DFT results

Calculations on the 237Np Mössbauer spectrum of NpHTeI (R3m) with r²SCAN+rVV10 yield a Np isomer shift δ (vs. NpAl2) of 10 mm/s.
Calculations on hexagonal Cu2Th3S7 (#173) with r2SCAN yield an E_hull of 0.0 meV/atom, an E_coh of 5.68 eV atom⁻¹, a mass per unit volume of 6.90 g/cm³ and a heat of formation with spin-orbit effects included of -1.817 eV atom⁻¹.
With r2SCAN, we obtain for monoclinic Rb2TeBr2Cl2I2 (#12) a mean atomic volume of 38 Å³ per atom.
With r2SCAN, we obtain for trigonal Rh2AlSi2 (#164) (keeping the Ni2AlSi2 lattice) a wavenumber of the lowest-lying optical phonon at the Brillouin zone centre (negative if imaginary) of 196.2 cm⁻¹.